1. ordered GeSe₀.₂S₀.₈ (C2/m), mobile electrons: HSE06 with spin–orbit coupling Seebeck coefficient at 600 K and a carrier concentration of 1e+18 cm⁻³ 33 μV/K, Seebeck coefficient at 600 K and a carrier concentration of 1e+19 cm⁻³ -233 μV/K, Seebeck coefficient at 600 K and a carrier concentration of 1e+20 cm⁻³ -155 μV/K, Seebeck coefficient at 600 K and a carrier concentration of 1e+21 cm⁻³ -60 μV/K
2. CaAuAs (P6₃/mmc), at 300 K: r²SCAN upper cut-off frequency enclosing 50% of the integrated spectral thermal conductivity κ(ω) for 100 nm grains 48 cm⁻¹, upper cut-off frequency enclosing 90% of the integrated spectral thermal conductivity κ(ω) for 100 nm grains 159 cm⁻¹
3. KAuCl₂ (R3̄m): r²SCAN+rVV10 average Bader charge of K 0.86 e, average Bader charge of Au 0.31 e, average Bader charge of Cl -0.59 e
4. Ga₂ZrI₆ (R3̄): r²SCAN+rVV10 vib. free energy (50 K) 13 meV atom⁻¹, vib. free energy (100 K) 3 meV atom⁻¹, vib. free energy (200 K) -32 meV atom⁻¹, vib. free energy (298 K) -79 meV atom⁻¹, vib. free energy (600 K) -269 meV atom⁻¹, vib. free energy (1000 K) -581 meV atom⁻¹
5. Sc₂Au₂Al (P4/mbm): r²SCAN theoretical band gap with SOC 0.00 eV
6. Sn7Ga2O6 (C2/m): HSE (remark: doubtful: it includes the strain energy of another functional's geometry) E_f -0.71 eV atom⁻¹
7. InGa₄AlSb₆ (P3m1), -4.5% uniaxial strain along [11-20], other dimensions held: SOGGA lowest Γ-point phonon frequency excluding acoustic modes (imaginary reported as negative) 22.73 cm⁻¹
8. HfCuSn (P6₃/mmc): r²SCAN density 11.04 g cm⁻³, mean nearest-neighbour (NN) spacing 2.720 Å, lattice parameter along the a axis 4.452 Å, unit-cell edge length c 6.323 Å, shortest Sn–X distance (X any atom) 2.571 Å
9. VW₂B₂ (P4/mbm): PET-OMAD-S (machine-learned potential) lowest Γ-point phonon frequency excluding acoustic modes (imaginary reported as negative) 125.1 cm⁻¹
10. Mg₂HgSe₃ (Cc): r²SCAN+rVV10 highest phonon frequency ω_max 325 cm⁻¹, highest LO phonon frequency at Γ 325 cm⁻¹, phonon band center 162 cm⁻¹, Debye temperature ΘD based on the mean phonon frequency ⟨ω⟩ 312 K, max. phononic bandgap width 95 cm⁻¹, phonon zero-point energy EZP 30.2 meV atom⁻¹
11. ordered ZrPdAgIn₀.₅Al₀.₅ (P4̄m2): r²SCAN position of the reflectivity dip 440 nm, reflectance at the local minimum of the reflection spectrum 37 %
12. rhombohedral lanthanum aluminate (R3̄c), vacancy–calcium complex (V(La)–Ca(La)): HSE (remark: the host may rearrange around Ca_La–v_La(0)) net spin magnetic moment ms at defect charge 0 0 μB
13. Sc₆YInO₁₂ (R3̄), on the lattice of Sc6YGaO12: HSE theoretical band gap 6.00 eV
14. kesterite AgCuZnSnSe₄, aluminum substitutional on tin (Al(Sn)): DD-RSH-CAM E(-/0) - E_VBM 0.03 eV, E_CBM - E(-/0) 1.03 eV
15. Sr₂BN₂Br (R3̄m): r²SCAN hole effective mass in the ab plane 4.2 mₑ
16. ScFe2In (Fm-3m): DFT-LDA (remark: doubtful; without LO-TO splitting) top zone-centre optical mode 267 cm⁻¹